Calculations on holes in MgHg3Se4 [I-42m] with r2SCAN + SOC (remark: The undoped crystal's own electrons and holes change the coefficient by 10 μV/K or more up to 10¹⁹ per cm³ at 600 K and up to 10²⁰ at 900 K, and the second set's often at heavier doping and lower temperature too. Those values, of which some even have their sign reversed, hang on the gap, and on giving electrons and holes the same relaxation time. r2SCAN usually makes a gap too narrow. HSE06 gives these bands a gap of 0.69 eV) yield a S (600 K, doping 1e+18 cm⁻³) of -98 μV K⁻¹, a S (600 K, doping 1e+19 cm⁻³) of 358 μV K⁻¹, a S (600 K, doping 1e+20 cm⁻³) of 238 μV K⁻¹ and a S (600 K, doping 1e+21 cm⁻³) of 105 μV K⁻¹.

Calculations on TcLaNa13KSi4O20 [P1, no. 1] with r²SCAN yield a calculated density of 3.12 g/cm³, an energy relative to the most stable decomposition products of 50 meV atom⁻¹ and an E_coh of 4.83 eV per atom.

With r²SCAN, we obtain for PbMgSr2Te4 [P2/m, no. 10] (remark: without LO-TO splitting) a highest-frequency Γ mode without LO–TO splitting of 175 cm-1.

Calculations on Ag3Pd2Y [P6/mmm, no. 191] with r²SCAN yield a ρλ figure of merit along the worst transport axis of 18.4 ×10⁻¹⁶ Ω m².